DFT results

We ran DFT-r2SCAN on AgIn4MnS8 [#160] and found that its phonon entropy Sph(50 K) is 59 J/(mol K), its phonon entropy Sph(100 K) is 162 J/(mol K), its phonon entropy Sph(200 K) is 337 J/(mol K), its phonon entropy Sph(298 K) is 462 J/(mol K), its phonon entropy Sph(600 K) is 696 J/(mol K) and its phonon entropy Sph(1000 K) is 872 J/(mol K).

When N6Ta3Ti [#5] is calculated with PET-MAD, harmonic, at constant volume, on a structure that the potential relaxed and DFT didn't, the constant-volume heat capacity CV at 298 K (MLIP, harmonic approximation) is 191 J/(mol K).

When Cs2BeF4 [Pnma] is calculated with DFT-r2SCAN, the CV,m at 50 K is 63.0 J/(mol K), the CV,m at 100 K is 97.3 J/(mol K), the CV,m at 200 K is 128.8 J/(mol K), the CV,m at 298 K is 144.9 J/(mol K), the CV,m at 600 K is 164.5 J/(mol K) and the CV,m at 1000 K is 170.8 J/(mol K).

We ran r2SCAN, harmonic on strontium gallium tantalate (Sr2GaTaO6) [#87] and found that its upper bound over lower bound of the lowest forbidden phonon frequency range (DFT-r2SCAN, 1 if there is none) is 1.08, its phonon zero-point energy computed with the r2SCAN functional is 59.5 meV per atom and its phonon entropy at 298 K calculated with r2SCAN is 224 J/(mol K).

We ran DFT-r2SCAN on O6RhSr4 [#167] and found that its CV,m at 50 K is 44 J/(mol K), its CV,m at 100 K is 113 J/(mol K), its CV,m at 200 K is 197 J/(mol K), its CV,m at 298 K is 232 J/(mol K), its CV,m at 600 K is 263 J/(mol K) and its CV,m at 1000 K is 270 J/(mol K).

When amorphous Si76Ga24 oxide is calculated with r2SCAN+rVV10 (remark: a learned potential made the glass), the vibrational entropy (300 K) is 1.85 k_B per atom and the zero-point energy per atom is 97.8 meV per atom.

When Co3Cu2Ni [#99] is calculated with PBEsol+DMFT, the γ is 65.40 mJ/(mol K²).

We ran r2SCAN+rVV10 on AsBiGaSr2 [#11] and found that its E above hull is 97 meV per atom, its atomisation energy per atom is 3.41 eV per atom, its DOS at the Fermi level is 0.40 per eV per atom, its Sommerfeld constant without mass enhancement is 4.70 mJ/(mol K²), its calculated density is 5.51 g cm⁻³ and its E_form (SOC) is -0.898 eV per atom.

We ran DFT-r2SCAN on CoMn4Pt15 [#123] and found that its E above hull is 2 meV per atom, its atomisation energy per atom is 5.58 eV per atom, its DOS at the Fermi level is 0.76 per eV per atom, its Sommerfeld constant without mass enhancement is 35.8 mJ/(mol K²), its calculated density is 17.92 g cm⁻³ and its E_form (SOC) is -0.413 eV per atom.

When CuAu-I-type MnPd is calculated with DFT-r2SCAN, the heat capacity Cp at 300 K is 48.6 J/(mol K), the specific heat (300 K) is 0.301 J/(g K) and the Cel is 0.2 J/(mol K).

We ran DFT-PBEsol on 4H-carborundum (SiC) (at 2.5 GPa) and found that its S at 298.15 K is 16.988 J/(mol K). In the lab, SiC (hexagonal, P63mc) at ambient pressure shows a standard entropy of 16.5 J/(mol K) (298 K).

When amorphous Si51Ca49 oxide is calculated with r2SCAN+rVV10 (remark: a learned potential made the glass), the vibrational entropy (300 K) is 2.07 k_B per atom and the zero-point energy per atom is 85.1 meV per atom.

We ran r2SCAN+rVV10 on Ce3MnBi5 [P63/mcm] and found that its E above hull is 25 meV per atom, its atomisation energy per atom is 4.00 eV per atom, its DOS at the Fermi level is 0.65 per eV per atom, its Sommerfeld constant without mass enhancement is 13.86 mJ/(mol K²), its calculated density is 9.78 g cm⁻³ and its E_form (SOC) is -0.763 eV per atom.

When Co2TiIn [P4/mmm] is calculated with DFT-r2SCAN, the E above hull is 40 meV per atom, the atomisation energy per atom is 4.36 eV per atom, the DOS at the Fermi level is 0.49 per eV per atom, the Sommerfeld constant without mass enhancement is 4.68 mJ/(mol K²) and the calculated density is 8.18 g cm⁻³.

When BaO3Sc [#221] is calculated with DFT-r2SCAN, the E above hull is 101 meV per atom, the atomisation energy per atom is 5.96 eV per atom, the DOS at the Fermi level is 0.69 per eV per atom, the Sommerfeld constant without mass enhancement is 8.10 mJ/(mol K²) and the calculated density is 5.25 g cm⁻³.

We ran a learned potential, harmonic, at constant volume, without any electrons' part, on a structure that the potential relaxed and DFT didn't on AlRh3Sm3 [#63] and found that its constant-volume heat capacity CV at 298 K (MLIP, harmonic approximation) is 168.0 J/(mol K).

We ran PBEsol+DMFT on Ba2CaRuO6 [I4/m] (remark: not the ground state) and found that its γ is 48.94 mJ/(mol K²).

We ran PBEsol+DMFT on Cr5Ir [#123] (at 4 GPa) and found that its γ is 18.984 mJ/(mol K²).

We ran PBEsol+DMFT on Ga5Ti3 [#47] and found that its γ is 11.576 mJ/(mol K²).

When Ni5Se2Si [#139] is calculated with r2SCAN+rVV10, the E above hull is 0.0 meV per atom, the atomisation energy per atom is 4.77 eV per atom, the DOS at the Fermi level is 0.42 per eV per atom, the Sommerfeld constant without mass enhancement is 8.00 mJ/(mol K²) and the calculated density is 7.13 g cm⁻³.

We ran DFT-r2SCAN on FeNi4Rh [#38] and found that its E above hull is 30 meV per atom, its atomisation energy per atom is 4.85 eV per atom, its DOS at the Fermi level is 0.66 per eV per atom, its Sommerfeld constant without mass enhancement is 9.30 mJ/(mol K²) and its calculated density is 9.56 g cm⁻³.

We ran PBEsol+DMFT on GaNi2Pd [#123] and found that its γ is 25.712 mJ/(mol K²).

We ran PBEsol+DMFT on NbSbZr(100) [#62] (14.7 Å film) and found that its γ is 4.968 mJ/(mol K²).

We ran PBEsol+DMFT on FeRuY2Zn [#44] and found that its γ is 44.985 mJ/(mol K²).

When CaRhZn11 [#12] is calculated with DFT-r2SCAN, the E above hull is 35 meV per atom, the atomisation energy per atom is 2.06 eV per atom, the DOS at the Fermi level is 0.39 per eV per atom, the Sommerfeld constant without mass enhancement is 12.1 mJ/(mol K²) and the calculated density is 7.17 g cm⁻³.

We ran DFT-r2SCAN on Ni2Pt8Zn [#12] and found that its E above hull is 30 meV per atom, its atomisation energy per atom is 5.29 eV per atom, its DOS at the Fermi level is 0.83 per eV per atom, its Sommerfeld constant without mass enhancement is 21.6 mJ/(mol K²), its calculated density is 18.25 g cm⁻³ and its E_form (SOC) is -0.161 eV per atom.

When BeHg3Te4 [#121] is calculated with r2SCAN+rVV10, the phonon entropy Sph(50 K) is 96.8 J/(mol K), the phonon entropy Sph(100 K) is 186.4 J/(mol K), the phonon entropy Sph(200 K) is 301.6 J/(mol K), the phonon entropy Sph(298 K) is 376.0 J/(mol K), the phonon entropy Sph(600 K) is 511.2 J/(mol K) and the phonon entropy Sph(1000 K) is 612.0 J/(mol K).

When IrLa2NaO6 [#14] is calculated with DFT-r2SCAN, the CV,m at 50 K is 40 J/(mol K), the CV,m at 100 K is 94 J/(mol K), the CV,m at 200 K is 167 J/(mol K), the CV,m at 298 K is 202 J/(mol K), the CV,m at 600 K is 235 J/(mol K) and the CV,m at 1000 K is 244 J/(mol K).

When pyrochlore samarium zirconate (Sm2Zr2O7) is calculated with DFT-r2SCAN, the CV,m at 50 K is 43 J/(mol K), the CV,m at 100 K is 101 J/(mol K), the CV,m at 200 K is 179 J/(mol K), the CV,m at 298 K is 219 J/(mol K), the CV,m at 600 K is 257 J/(mol K) and the CV,m at 1000 K is 268 J/(mol K). In the lab, it shows a heat capacity of 224.33 J/(mol K) (298 K).

We ran r2SCAN+rVV10 on amorphous 38.3CaO·18.5Al2O3·36.8SiO2·6.5MgO (remark: a learned potential made the glass) and found that its vibrational entropy (300 K) is 1.95 k_B per atom and its zero-point energy per atom is 86.2 meV per atom.

We ran DFT-r2SCAN on Mg6Sr2Zn3 [#189] and found that its E above hull is 77 meV per atom, its atomisation energy per atom is 1.73 eV per atom, its DOS at the Fermi level is 0.66 per eV per atom, its Sommerfeld constant without mass enhancement is 17.2 mJ/(mol K²) and its calculated density is 3.04 g cm⁻³.

When Ba2AmRuO6 [Fm-3m] is calculated with DFT-r2SCAN, the E above hull is 0.0 meV per atom, the atomisation energy per atom is 5.55 eV per atom, the DOS at the Fermi level is 0.19 per eV per atom, the Sommerfeld constant without mass enhancement is 4.6 mJ/(mol K²), the calculated density is 7.98 g cm⁻³ and the E_form (SOC) is -2.616 eV per atom.